Calculated properties

RaZnAsF in #129
functional: r2SCAN+rVV10
density: 7.16 g/cm3
decomposition energy ΔE<sub>d</sub> (compound minus competing phases): -31 meV/atom
E<sub>coh</sub>: 3.89 eV per atom

sulvanite-type copper tantalum telluride
functional: PET-OMAD-S (machine-learned potential)
Hill shear modulus: 18.87 GPa
E<sub>Hill</sub>: 47.53 GPa
stiffness matrix element C11: 57.61 GPa
stiffness matrix element C12: 20.64 GPa
stiffness matrix element C44: 19.12 GPa
ν<sub>VRH</sub>: 0.260

TlZnMoO<sub>4</sub>(OH) in #19
functional: r2SCAN
average volume per atom: 13.9 Å³/atom

LiMgCd in Cmcm
functional: r2SCAN
ΔH<sub>f</sub>: -0.20 eV per atom